Calculated properties

BAs in R$\bar{3}$m, #166 was studied in MACE-MPA-0 (machine-learned potential), where its conventional cell volume (hexagonal axes, 12 atoms) equals 164.8 Å³.
Within PBEsol, Hf$_{2}$Zr$_{3}$TiIn$_{2}$ in Fmmm, #69 is found to have a conventional cell volume (32 atoms) of 657.5 Å³.